First-principles data

formula; space group; functional; result
MgZr₃; Cmcm; phonons alone in r2SCAN, at 300 K; "mean free path of electrons at 300 K in r2SCAN, with any correction for spin-orbit coupling 1.1 nm; phonon-limited resistivity at 300 K 155.37 μΩ cm"
Re2N; P63/mmc; the Boltzmann equation for a metal (on r2SCAN's electron-phonon coupling, with PBEsol's spin-orbit correction); "mean free path of electrons at 300 K in r2SCAN, with any correction for spin-orbit coupling 5.3 nm; phonon-limited resistivity at 300 K 24.39 μΩ cm; resistivity at 300 K of a square wire 8 nm wide in r2SCAN, with any correction for spin-orbit coupling 34.1 μΩ cm; Drude lifetime of the electrons at 300 K in r2SCAN, with any correction for spin-orbit coupling 7.3 fs; ratio of the highest to the lowest resistivity by direction in r2SCAN, with any correction for spin-orbit coupling 1.14; phonon-limited resistivity at 300 K along the best direction in r2SCAN, with any correction for spin-orbit coupling 23.40 μΩ cm"
La₃B₂N₄; Immm; phonons alone in r2SCAN, at 300 K; "mean free path of electrons at 300 K in r2SCAN, with any correction for spin-orbit coupling 14.7 nm; phonon-limited resistivity at 300 K 31.81 μΩ cm"